First-principles data

We ran r2SCAN+rVV10 on Y4C5 (Pbam) and found that its unit cell volume (Z = 2) is 287.3 Å³.
We ran HSE06 hybrid DFT on RuCo4Cu4 (I4/mmm) and found that its unit-cell volume (18 atoms) is 222.3 Å³.
We ran PET-MAD-S 1.6 (machine-learned potential) on zinc blende CdS (F-43m) and found that its conventional cell volume is 203.0 Å³ and its number of atoms in the cell is 8.
We ran r2SCAN meta-GGA on UFeSi (Pnma) and found that its cell volume V (Z = 4) is 198.6 Å³.